Simulation summary

formula & symmetry & theory & remark & result \\
\hline
LaAg2Zn9 & R-3m & r2SCAN & - & unit-cell volume (hexagonal axes, Z = 3) 591.1 Å³ \\
manganese chromate & P2/c, no. 13 & r2SCANh & - & unit-cell volume 109.0 Å³; number of formula units Z 2 \\
LiIrZnAl & F-43m & PBEsol & - & unit-cell volume 213.3 Å³; number of formula units Z 4 \\
In$_{3}$GaBi$_{4}$ & Pmm2, no. 25 & PBEsol & - & unit-cell volume 226.5 Å³; number of atoms in the cell 8; volume per atom 28.32 Å³ \\
lanthanum disilicate & C2/m, no. 12 & r2SCAN & - & unit-cell volume (Z = 2) 323.4 Å³; volume per atom 14.70 Å³ \\
MoCuAl2 & P4/mmm & r2SCAN & - & unit-cell volume (Z = 1) 55.83 Å³ \\
K$_{3}$Au$_{3}$Sb$_{2}$ & R$\bar{3}$m, no. 166 & r2SCAN+rVV10 & - & unit-cell volume (hexagonal axes, 24 atoms) 706.6 Å³ \\
WPd$_{9}$Au$_{2}$ & I4/mmm, no. 139 & r2SCAN & - & unit-cell volume 738.9 Å³; number of atoms in the cell 48 \\
HfTaSi$_{2}$ & P4/mmm, no. 123 & PBEsol & - & unit-cell volume 70.03 Å³; number of atoms in the cell 4; volume per atom 17.51 Å³ \\
FeMn$_{2}$Te$_{4}$ & C2/m, no. 12 & PET-OMat-S (machine-learned potential) & - & unit-cell volume (14 atoms) 323.4 Å³ \\
cadmium orthovanadate & Cmce, no. 64 & r2SCAN & - & unit-cell volume 693.7 Å³; number of formula units Z 4 \\
Ni8CuAg & P4/m & PBEsol & - & unit-cell volume 110.9 Å³; number of formula units Z 1; volume per atom 11.09 Å³ \\
Ce$_{7}$Cu$_{2}$O$_{16}$ & Fddd, no. 70 & r2SCAN+U & - & unit-cell volume (200 atoms) 2612 Å³; volume per atom 13.06 Å³ \\
SnSi$_{3}$C$_{2}$Ge$_{2}$ & P3m1, no. 156 & PBE & - & unit-cell volume (8 atoms) 130.0 Å³; volume per atom 16.26 Å³ \\
MgMoN2 & P63/mmc & HSE06 & - & unit-cell volume (8 atoms) 75.97 Å³; volume per atom 9.497 Å³ \\
chalcopyrite CuGaS2 & I-42d & r2SCAN & - & unit-cell volume (16 atoms) 300.8 Å³; volume per atom 18.80 Å³ \\
SrPtPb & P$\bar{6}$m2, no. 187 & MACE-MPA-0 (machine-learned potential) & - & unit-cell volume (Z = 1) 82.75 Å³; volume per atom 27.58 Å³ \\
Ba$_{2}$SrNBi & P4/mmm, no. 123 & PET-MAD-S 1.6+D3(BJ) (machine-learned potential) & - & unit-cell volume (5 atoms) 156.4 Å³ \\
BaAgIn4 & Cmcm & r2SCAN & - & unit-cell volume (24 atoms) 653.8 Å³; volume per atom 27.24 Å³ \\
MgCoF$_{4}$ & I4$_{1}$md, no. 109 & r2SCAN+U & - & unit-cell volume 270.7 Å³; number of formula units Z 4 \\
WTaGe$_{2}$Si$_{2}$ & P4mm, no. 99 & MACE-MPA-0 (machine-learned potential) & - & unit-cell volume (Z = 1) 89.11 Å³ \\
Hf$_{2}$P$_{3}$Se & P4/nmm, no. 129 & r2SCAN+rVV10 & - & unit-cell volume 213.5 Å³; number of formula units Z 2; volume per atom 17.79 Å³ \\
SrZnSn & P6$_{3}$/mmc, no. 194 & HSE06 & - & unit-cell volume (6 atoms) 171.0 Å³; volume per atom 28.49 Å³ \\
BaSn(AsO$_{4}$)$_{2}$ & C2/m, no. 12 & r2SCAN & - & unit-cell volume 365.0 Å³; number of formula units Z 2; volume per atom 15.21 Å³ \\
In7N2P3As2 & Imm2 & PET-OMat-S (machine-learned potential) & - & unit-cell volume 668.0 Å³; number of formula units Z 2 \\
Sr8MgMn15Sb16 & Cm & r2SCAN+rVV10 & - & unit-cell volume 2236 Å³; number of formula units Z 2; volume per atom 27.95 Å³ \\
NiOs$_{3}$Al$_{4}$ & Im$\bar{3}$m, no. 229 & vdW-DF-C09 & - & unit-cell volume 212.2 Å³; number of formula units Z 2; volume per atom 13.26 Å³ \\
DyMn$_{2}$Ge$_{2}$ & I4/mmm, no. 139 & r2SCAN & - & unit-cell volume 179.8 Å³; number of atoms in the cell 10; volume per atom 17.98 Å³ \\
Ti$_{3}$Rh & Pm$\bar{3}$m, no. 221 & HSE06 & - & unit-cell volume 63.37 Å³; number of atoms in the cell 4 \\
Ni4Cu3 & R3 & SevenNet-0 (machine-learned potential) & - & unit-cell volume (hexagonal axes, 21 atoms) 234.7 Å³; volume per atom 11.18 Å³ \\
La$_{4}$Fe$_{2}$AlGaC$_{2}$ & I4/mmm, no. 139 & rMS-RPBEl & doubtful & unit-cell volume (20 atoms) 430.7 Å³ \\
Sr$_{2}$Mn$_{2}$P$_{2}$NH & Cmcm, no. 63 & r2SCAN & - & unit-cell volume (32 atoms) 589.1 Å³; volume per atom 18.41 Å³ \\